{"formula": "alpha-Al2O3", "sg": "R-3c", "case": "F on O's site next to Hf on Al's site", "xc": "HSE06 hybrid DFT", "remark": "shallow levels aren't counted", "highest stable charge state q_max [e]": 2}
{"formula": "ordered In0.5Al1.5O3", "sg": "C2/c, monoclinic", "xc": "r2SCAN+rVV10", "volume per atom [Å^3/atom]": 10.4}
{"formula": "SnSeO5", "sg": "C2/c, monoclinic", "xc": "r2SCAN-L", "strong-absorption edge at α = 10 × 10⁴ cm⁻¹ [eV]": 3.903, "reflectivity at 589 nm [%]": 10.43, "RI at 589 nm": 1.954, "imaginary refractive index (589 nm)": 0.000, "RI at 193 nm": 1.930, "imaginary refractive index (193 nm)": 0.649}
{"formula": "Ba2Pt6SiP", "sg": "R-3m, rhombohedral", "xc": "r2SCAN meta-GGA", "mean Ba Bader volume [Å3]": 24.1, "mean Pt Bader volume [Å3]": 22.1, "mean Si Bader volume [Å3]": 10.7, "mean P Bader volume [Å3]": 13.3}
{"formula": "ordered Cd0.5Zn0.5S(001) slab", "sg": "P-4m2, tetragonal", "case": "top layer a half layer of Cd, then S", "xc": "r2SCAN meta-GGA", "change in distance of the outermost Cd atoms from the slab midplane on relaxation [Å]": -1.14}
{"formula": "ErPdSn", "sg": "Pnma, orthorhombic", "xc": "r2SCAN meta-GGA", "D(EF) [per eV per atom]": 0.40}
{"formula": "ordered CaAuAs0.5P0.5", "sg": "P-6m2, hexagonal", "xc": "r2SCAN meta-GGA", "ε2^inter(0.5 eV)": 8.9, "ε2^inter(0.75 eV)": 11, "ε2^inter(1 eV)": 10, "ε2^inter(1.25 eV)": 6.6, "ε2^inter(1.5 eV)": 5.7, "ε2^inter(2 eV)": 18}
{"formula": "SrGeSeO6", "sg": "P312", "xc": "r2SCAN meta-GGA", "volume per atom [Å^3/atom]": 12.6}
{"formula": "Ti4NbNi5Sn5", "sg": "R3m, rhombohedral", "xc": "r2SCAN meta-GGA", "N(EF) including spin-orbit coupling [per eV per atom]": 0.30}
{"formula": "BaC2S2O6F6", "sg": "C2/c, monoclinic", "case": "free carriers (electrons)", "xc": "r2SCAN + SOC", "thermopower S with 1e+18 carriers/cm³ at 600 K [μV K⁻¹]": -735, "thermopower S with 1e+19 carriers/cm³ at 600 K [μV K⁻¹]": -536, "thermopower S with 1e+20 carriers/cm³ at 600 K [μV K⁻¹]": -338, "thermopower S with 1e+21 carriers/cm³ at 600 K [μV K⁻¹]": -142}
{"formula": "SrSnS2", "sg": "Cm, monoclinic", "xc": "r2SCAN + SOC", "remark": "The undoped crystal's own electrons and holes change the coefficient by 10 μV/K or more up to 10¹⁸ per cm³ at 900 K, and the second set's often at heavier doping and lower temperature too. Those values hang on the gap, and on giving electrons and holes the same relaxation time. r2SCAN usually makes a gap too narrow. HSE06 gives these bands a gap of 0.82 eV", "intrinsic σ/τ along the most conductive axis at 300 K [×10¹⁸ per Ω m s]": 1.1e-05, "intrinsic σ/τ along the most conductive axis at 600 K [×10¹⁸ per Ω m s]": 0.015, "intrinsic σ/τ along the most conductive axis at 900 K [×10¹⁸ per Ω m s]": 0.22, "undoped electrical conductivity over relaxation time along the second principal axis at 300 K [×10¹⁸ per Ω m s]": 6.5e-06, "undoped electrical conductivity over relaxation time along the second principal axis at 600 K [×10¹⁸ per Ω m s]": 0.0081, "undoped electrical conductivity over relaxation time along the second principal axis at 900 K [×10¹⁸ per Ω m s]": 0.11}
{"formula": "LuSbO4", "sg": "I41/a, tetragonal", "xc": "BEEF-vdW", "remark": "doubtful", "hole effective mass (harmonic mean over directions) [m₀]": 4.430}